## TiSiO4 (I-4)
rigid-ion Morse (force field) results
unit cell volume: 240.2 Å³
number of formula units Z: 2
volume per atom: 20.02 Å³

## GeSi3O8 (C2)
DFT (PBEsol) results
unit cell volume: 354.3 Å³
number of atoms in the cell: 24

## HgZnS2 (P3m1)
PET-MAD-S 1.6 (machine-learned potential) results
unit-cell volume: 90.62 Å³
number of formula units Z: 1

## NbRuCoPt (Pmmm, No. 47)
r2SCAN meta-GGA results
cell volume V (Z = 1): 55.83 Å³
volume per atom: 13.96 Å³

## CoPd5Si2 (P-1)
r2SCAN meta-GGA results
cell volume (Z = 2): 226.6 Å³
volume per atom: 14.16 Å³

## NiPd (R-3m, No. 166)
r2SCAN meta-GGA results
unit cell volume (hexagonal axes, 18 atoms): 235.6 Å³

## HfTiCo2Ge4 (P4mm, No. 99)
HSE06 hybrid DFT results
unit-cell volume (8 atoms): 118.9 Å³

## ZrRuO4 (I41md, No. 109)
r²SCANh results
cell volume V: 280.6 Å³
number of formula units Z: 4

## Fe5CoTe6 (R-3, No. 148)
r2SCAN meta-GGA results
conventional cell volume (hexagonal axes): 726.0 Å³
number of formula units Z: 3

## D0c Pt3Al
DFT (PBEsol) results
unit cell volume: 232.8 Å³
number of atoms in the cell: 16

## BAl3N3P (Amm2, No. 38)
DFT (PBEsol) results
cell volume (16 atoms): 177.8 Å³

## Al5N2PAs2 (R3m, No. 160)
HSEsol results
cell volume V (hexagonal axes): 500.1 Å³
number of formula units Z: 3
volume per atom: 16.67 Å³

## iron(III) titanate (Cmc21, No. 36)
r²SCAN+U results
conventional cell volume (32 atoms): 366.1 Å³

## Co2PtNi5 (P4/mmm)
DFT (PBEsol) results
unit-cell volume (Z = 1): 88.63 Å³

## beta-lithium orthophosphate (Pmn21, No. 31)
DFT (PBEsol) results
unit cell volume: 154.3 Å³
number of formula units Z: 2

## LuAgSeTe (R-3m)
PBE0+SOC results
volume of the conventional unit cell (hexagonal axes): 636.7 Å³
number of formula units Z: 6

## La2MnAl (Fm-3m, No. 225)
r2SCAN meta-GGA results
cell volume V (Z = 4): 448.6 Å³
volume per atom: 28.04 Å³

## rock-salt zirconium(IV) carbide
DFT (PBEsol) results
cell volume: 101.8 Å³
number of formula units Z: 4
volume per atom: 12.72 Å³

## CoIr2NiSi4 (Pm, No. 6)
DFT (PBE) results
unit-cell volume (8 atoms): 107.3 Å³

## TiNiRh4Zn2 (P4/mmm)
r2SCAN meta-GGA results
unit cell volume: 106.7 Å³
number of atoms in the cell: 8
volume per atom: 13.34 Å³

## Hf2SSe2Te (P3m1, No. 156)
HSE06+D3(BJ) results
cell volume V: 146.8 Å³
number of formula units Z: 1
volume per atom: 24.47 Å³

## NaAgCu2O4 (P-1, No. 2)
r²SCAN+U results
unit cell volume: 92.16 Å³
number of atoms in the cell: 8
volume per atom: 11.52 Å³

## Ta2NbP3 (Amm2, No. 38)
DFT (PBEsol) results
unit cell volume: 186.1 Å³
number of atoms in the cell: 12

## BaScP (P4/nmm, No. 129)
HSE06 hybrid DFT results
conventional cell volume (Z = 2): 191.9 Å³